DFT results

With DFT-r2SCAN, we obtain for La4Ni3Cu (space group Pmm2) an electric field gradient V<sub>zz</sub> at Cu of 5.36 ×10²¹ V/m², an EFG asymmetry parameter η at the Cu site of 0.63, a size of the Cu NMR quadrupolar coupling C<sub>Q</sub> of 28.5 MHz and a highest ν<sub>NQR</sub>(Cu) of 15.2 MHz. Calculations on SmCdGa (space group P-62m) with DFT-r2SCAN yield an electric field gradient V<sub>zz</sub> at Cd of -3.54 ×10²¹ V/m² and an EFG asymmetry parameter η at the Cd site of 0.73. Calculations on LaEu<sub>3</sub>V<sub>4</sub>O<sub>16</sub> (space group C222) with DFT-r2SCAN yield an electric field gradient V<sub>zz</sub> at La of -2.53 ×10²¹ V/m², an EFG asymmetry parameter η at the La site of 0.59, a size of the La NMR quadrupolar coupling C<sub>Q</sub> of 12.6 MHz and a highest ν<sub>NQR</sub>(La) of 2.60 MHz. With r2SCAN+rVV10, we obtain for Fr<sub>2</sub>Hg<sub>3</sub>I<sub>8</sub> (space group Cm) an electric field gradient V<sub>zz</sub> at Fr of 10.0 ×10²¹ V/m² and an EFG asymmetry parameter η at the Fr site of 0.13. With DFT-r2SCAN, we obtain for Ba<sub>5</sub>Ag<sub>2</sub>Sn (space group I4/mcm) an electric field gradient V<sub>zz</sub> at Ag of -6.52 ×10²¹ V/m², an EFG asymmetry parameter η at the Ag site of 0.84, an electric field gradient V<sub>zz</sub> at Sn of 0.67 ×10²¹ V/m² and an EFG asymmetry parameter η at the Sn site of 0.00. With DFT-r2SCAN, we obtain for Sc<sub>6</sub>Ru<sub>5</sub>Al (space group Immm) an electric field gradient V<sub>zz</sub> at Al of 0.62 ×10²¹ V/m², an EFG asymmetry parameter η at the Al site of 0.04, a size of the Al NMR quadrupolar coupling C<sub>Q</sub> of 2.20 MHz and a highest ν<sub>NQR</sub>(Al) of 0.659 MHz. With DFT-r2SCAN, we obtain for In<sub>3</sub>Sn (space group P4/mmm) an electric field gradient V<sub>zz</sub> at Sn of -2.38 ×10²¹ V/m² and an EFG asymmetry parameter η at the Sn site of 0.00. With DFT-r2SCAN, we obtain for NiRhBi<sub>2</sub> (space group P-3m1) an electric field gradient V<sub>zz</sub> at Ni of -2.20 ×10²¹ V/m², an EFG asymmetry parameter η at the Ni site of 0.00, a size of the Ni NMR quadrupolar coupling C<sub>Q</sub> of 8.63 MHz, a highest ν<sub>NQR</sub>(Ni) of 4.32 MHz, an electric field gradient V<sub>zz</sub> at Rh of -2.81 ×10²¹ V/m² and an EFG asymmetry parameter η at the Rh site of 0.00. Calculations on LaScB<sub>12</sub> (space group P4/mmm) with DFT-r2SCAN yield an electric field gradient V<sub>zz</sub> at La of 0.33 ×10²¹ V/m², an EFG asymmetry parameter η at the La site of 0.00, a size of the La NMR quadrupolar coupling C<sub>Q</sub> of 1.63 MHz, a highest ν<sub>NQR</sub>(La) of 0.349 MHz, an electric field gradient V<sub>zz</sub> at Sc of -0.31 ×10²¹ V/m² and an EFG asymmetry parameter η at the Sc site of 0.00. With r2SCAN+U+rVV10, we obtain for AcMn<sub>2</sub>I<sub>8</sub> (space group C2/m) an electric field gradient V<sub>zz</sub> at Mn of -1.70 ×10²¹ V/m², an EFG asymmetry parameter η at the Mn site of 0.93, a size of the Mn NMR quadrupolar coupling C<sub>Q</sub> of 13.6 MHz, a highest ν<sub>NQR</sub>(Mn) of 3.64 MHz, an electric field gradient V<sub>zz</sub> at Ac of -9.93 ×10²¹ V/m² and an EFG asymmetry parameter η at the Ac site of 0.15. With r2SCAN+U+rVV10, we obtain for Cs<sub>3</sub>Ni<sub>2</sub>Cl<sub>8</sub> (space group C2) an electric field gradient V<sub>zz</sub> at Ni of -3.58 ×10²¹ V/m², an EFG asymmetry parameter η at the Ni site of 0.38, a size of the Ni NMR quadrupolar coupling C<sub>Q</sub> of 14.0 MHz and a highest ν<sub>NQR</sub>(Ni) of 7.18 MHz. With DFT-r2SCAN, we obtain for CoTi<sub>4</sub>S<sub>8</sub> (space group C2/m) an electric field gradient V<sub>zz</sub> at Co of 2.35 ×10²¹ V/m², an EFG asymmetry parameter η at the Co site of 0.18, a size of the Co NMR quadrupolar coupling C<sub>Q</sub> of 23.9 MHz and a highest ν<sub>NQR</sub>(Co) of 5.10 MHz. Calculations on SrZn<sub>2</sub>Ge<sub>2</sub> (space group I4/mmm) with DFT-r2SCAN yield an electric field gradient V<sub>zz</sub> at Sr of 1.39 ×10²¹ V/m², an EFG asymmetry parameter η at the Sr site of 0.00, a size of the Sr NMR quadrupolar coupling C<sub>Q</sub> of 10.3 MHz, a highest ν<sub>NQR</sub>(Sr) of 1.71 MHz, an electric field gradient V<sub>zz</sub> at Zn of -3.08 ×10²¹ V/m² and an EFG asymmetry parameter η at the Zn site of 0.00. Calculations on Mg<sub>2</sub>NbRh<sub>3</sub> (space group P4/mmm) with DFT-r2SCAN yield an electric field gradient V<sub>zz</sub> at Mg of 0.08 ×10²¹ V/m², an EFG asymmetry parameter η at the Mg site of 0.00, a size of the Mg NMR quadrupolar coupling C<sub>Q</sub> of 0.392 MHz, a highest ν<sub>NQR</sub>(Mg) of 0.118 MHz, an electric field gradient V<sub>zz</sub> at Nb of 4.89 ×10²¹ V/m² and an EFG asymmetry parameter η at the Nb site of 0.00. With DFT-r2SCAN, we obtain for Ra2ScNbO6 (space group Fm-3m) an electric field gradient V<sub>zz</sub> at Ra of 0.00 ×10²¹ V/m², an electric field gradient V<sub>zz</sub> at Sc of 0.00 ×10²¹ V/m², an electric field gradient V<sub>zz</sub> at Nb of 0.00 ×10²¹ V/m², an electric field gradient V<sub>zz</sub> at O of 1.06 ×10²¹ V/m², an EFG asymmetry parameter η at the O site of 0.00 and a size of the O NMR quadrupolar coupling C<sub>Q</sub> of 0.654 MHz. With DFT-r2SCAN, we obtain for CmAsO<sub>4</sub> (space group I4<sub>1</sub>/a) an electric field gradient V<sub>zz</sub> at As of 3.70 ×10²¹ V/m², an EFG asymmetry parameter η at the As site of 0.00, a size of the As NMR quadrupolar coupling C<sub>Q</sub> of 27.8 MHz, a highest ν<sub>NQR</sub>(As) of 13.9 MHz, an electric field gradient V<sub>zz</sub> at O of 13.5 ×10²¹ V/m² and an EFG asymmetry parameter η at the O site of 0.25. Calculations on Cs2WBr2Cl4 (space group I4/mmm, no. 139) with r2SCAN+U+rVV10 yield an electric field gradient V<sub>zz</sub> at Cs of 3.17 ×10²¹ V/m², an EFG asymmetry parameter η at the Cs site of 0.00, a size of the Cs NMR quadrupolar coupling C<sub>Q</sub> of 0.263 MHz, a highest ν<sub>NQR</sub>(Cs) of 0.056 MHz, an electric field gradient V<sub>zz</sub> at W of -22.8 ×10²¹ V/m² and an EFG asymmetry parameter η at the W site of 0.00. Calculations on Cd6TiO8 (space group Fm-3m) with DFT-r2SCAN yield an electric field gradient V<sub>zz</sub> at Cd of 5.28 ×10²¹ V/m², an EFG asymmetry parameter η at the Cd site of 0.72 and an electric field gradient V<sub>zz</sub> at Ti of 0.00 ×10²¹ V/m². Calculations on Eu<sub>2</sub>(CN<sub>2</sub>)Br<sub>2</sub> (space group C2/m) with DFT-r2SCAN yield an electric field gradient V<sub>zz</sub> at Eu of 5.28 ×10²¹ V/m², an EFG asymmetry parameter η at the Eu site of 0.72, a size of the Eu NMR quadrupolar coupling C<sub>Q</sub> of 115 MHz, a highest ν<sub>NQR</sub>(Eu) of 31.9 MHz, an electric field gradient V<sub>zz</sub> at C of -4.11 ×10²¹ V/m² and an EFG asymmetry parameter η at the C site of 0.05. Calculations on RbKGeS3 (space group C2/m) with r2SCAN+rVV10 yield an electric field gradient V<sub>zz</sub> at Rb of 3.06 ×10²¹ V/m², an EFG asymmetry parameter η at the Rb site of 0.05, a size of the Rb NMR quadrupolar coupling C<sub>Q</sub> of 9.88 MHz, a highest ν<sub>NQR</sub>(Rb) of 4.94 MHz, an electric field gradient V<sub>zz</sub> at K of -0.89 ×10²¹ V/m² and an EFG asymmetry parameter η at the K site of 0.95. With DFT-r2SCAN, we obtain for CaAu2In4 (space group Cmmm) an electric field gradient V<sub>zz</sub> at Ca of 1.87 ×10²¹ V/m², an EFG asymmetry parameter η at the Ca site of 0.13, a size of the Ca NMR quadrupolar coupling C<sub>Q</sub> of 1.85 MHz and a highest ν<sub>NQR</sub>(Ca) of 0.396 MHz. With DFT-r2SCAN, we obtain for Sc3TiNi4 (space group P4/mmm) an electric field gradient V<sub>zz</sub> at Ti of 2.45 ×10²¹ V/m², an EFG asymmetry parameter η at the Ti site of 0.00, a size of the Ti NMR quadrupolar coupling C<sub>Q</sub> of 14.6 MHz and a highest ν<sub>NQR</sub>(Ti) of 3.14 MHz. Calculations on Cs<sub>3</sub>AuPo (space group P6<sub>3</sub>/m) with r2SCAN+rVV10 yield an electric field gradient V<sub>zz</sub> at Cs of -5.50 ×10²¹ V/m², an EFG asymmetry parameter η at the Cs site of 0.32, a size of the Cs NMR quadrupolar coupling C<sub>Q</sub> of 0.456 MHz, a highest ν<sub>NQR</sub>(Cs) of 0.097 MHz, an electric field gradient V<sub>zz</sub> at Po of -9.42 ×10²¹ V/m² and an EFG asymmetry parameter η at the Po site of 0.00. With DFT-r2SCAN, we obtain for BaMg<sub>2</sub>ZnGe (space group I4mm) an electric field gradient V<sub>zz</sub> at Ge of 5.06 ×10²¹ V/m², an EFG asymmetry parameter η at the Ge site of 0.00, a size of the Ge NMR quadrupolar coupling C<sub>Q</sub> of 24.0 MHz and a highest ν<sub>NQR</sub>(Ge) of 4.00 MHz.